compound; symmetry; theory; result
EuCdGeS4; #40; revPBE; cell volume V (28 atoms) 717.9 Å³
Ag3SbO3; I-43m; GGA-PBEsol; unit cell volume (Z = 8) 857.2 Å³